DFT results

## tetragonal lead(II) titanate, Pb_{Ti} center, under the most favorable growth conditions for the defect
r2SCAN with HSE06 band edges results
remark: further charges may be stable
formation energy with the Fermi level at midgap: 1.14 eV

## Mg5CdS6 (C2/m), Li_{Cd} center, under the most favorable growth conditions for the defect
r2SCAN with HSE06 band edges results
formation energy with the Fermi level at midgap: -0.59 eV

## Ca2Sn (Pnma), interstitial Li, in the growth that favours it most
r2SCAN with HSE06 band edges results
formation energy with the Fermi level at midgap: 0.71 eV

## SrNb4O11 (P6322), V_{Sr} center, under the most favorable growth conditions for the defect
r2SCAN with HSE06 band edges results
remark: further charges may be stable
formation energy with the Fermi level at midgap: 1.64 eV